Calculated properties

Q: What does hybrid DFT (HSE06) give for BaTiO3 in Amm2 (+5.4% shear strain between [001] and [010])?
A: The mean distance to the nearest neighbour is 2.049 Å, the shortest distance from Ti to its first shell of neighbours is 1.797 Å and the longest distance from Ti to its first shell of neighbours is 2.365 Å.

Q: What does DFT (r2SCAN) give for a (101)-oriented surface of YMn2Ga4 in I4/mmm (12.1 Å film)?
A: The mean distance to the nearest neighbour is 2.624 Å, the distance between the film's outermost nuclei is 10.90 Å and the shortest distance between two atoms is 2.456 Å.

Q: What does hybrid DFT (HSE06) give for a (110)-oriented surface of chalcopyrite CuBSe2 in I-42d (3.7 Å film)?
A: The mean distance to the nearest neighbour is 2.046 Å, the distance between the film's outermost nuclei is 3.044 Å and the shortest distance between two atoms is 1.939 Å.

Q: What does DFT (r2SCAN) give for AgGaS2 in Amm2 (on the lattice of AgInS2)?
A: The mean distance to the nearest neighbour is 2.387 Å and the mean distance from the Ga site to its 4 nearest neighbours is 2.433 Å.

Q: What does DFT (r2SCAN) give for a (10-10)-oriented surface of CsVMo2O8 in P-3m1 (9.8 Å film)?
A: The mean distance to the nearest neighbour is 1.826 Å, the distance between the film's outermost nuclei is 7.951 Å and the shortest distance between two atoms is 1.592 Å.

Q: What does hybrid DFT (HSE06) give for the (11-20) surface of Al5As3Sb2 in R3m (6.2 Å film)?
A: The mean distance to the nearest neighbour is 2.486 Å, the distance between the film's outermost nuclei is 4.915 Å and the shortest distance between two atoms is 2.421 Å.

Q: What does r2SCAN+rVV10 give for RbInBiH in P3m1 (on the lattice of CsInBiH)?
A: The mean distance to the nearest neighbour is 2.386 Å and the mean distance from the Rb site to its 3 nearest neighbours is 2.907 Å.

Task: estimate the DFT (r2SCAN) result for a (001)-oriented surface of Fe3Ni4 in Immm (8.7 Å film).
Answer: mean distance to the nearest neighbour 2.442 Å, distance between the film's outermost nuclei 7.443 Å and shortest distance between two atoms 2.423 Å

Task: estimate the DFT (r2SCAN) result for ordered Mg0.25Zn0.75Te in P-43m (+3% biaxial strain in the (110) plane, other dimensions held).
Answer: mean distance to the nearest neighbour 2.716 Å, shortest distance from Mg to its first shell of neighbours 2.810 Å and longest distance from Mg to its first shell of neighbours 2.829 Å

Task: estimate the DFT (r2SCAN) result for Pd5AuBi4 in Immm (+2.25% shear strain between [010] and [001]).
Answer: mean distance to the nearest neighbour 2.802 Å, shortest distance from Bi to its first shell of neighbours 2.790 Å and longest distance from Bi to its first shell of neighbours 3.025 Å

Task: estimate the DFT-PBEsol result for a (110)-oriented surface of Ag2PdCoF6 in P-1 (6.4 Å film).
Answer: mean distance to the nearest neighbour 1.999 Å, distance between the film's outermost nuclei 5.940 Å and shortest distance between two atoms 1.804 Å

Q: What does DFT (r2SCAN) give for YIr2In in P63/mmc (+4.5% uniaxial strain along [1-100], other dimensions held)?
A: The mean distance to the nearest neighbour is 2.697 Å, the shortest distance from Ir to its first shell of neighbours is 2.507 Å and the longest distance from Ir to its first shell of neighbours is 3.409 Å.

Q: What does DFT-PBEsol give for CaPr2S3 in P-3m1 (on the lattice of CaLu2S3)?
A: The mean distance to the nearest neighbour is 2.687 Å and the mean distance from the Pr site to its 6 nearest neighbours is 2.719 Å.

Q: What does hybrid DFT (HSE06) give for LuGa2N3 in Imm2 (on the lattice of LuAl2N3)?
A: The mean distance to the nearest neighbour is 1.949 Å and the mean distance from the Ga site to its 4 nearest neighbours is 1.930 Å.

Task: estimate the DFT (r2SCAN) result for a (100)-oriented surface of NbRuNiAl in I-4m2 (6.0 Å film).
Answer: mean distance to the nearest neighbour 2.551 Å, distance between the film's outermost nuclei 4.171 Å and shortest distance between two atoms 2.466 Å

Task: estimate the DFT (r2SCAN) result for the (001) surface of IrNi in I41/amd (7.5 Å film).
Answer: mean distance to the nearest neighbour 2.555 Å, distance between the film's outermost nuclei 5.563 Å and shortest distance between two atoms 2.549 Å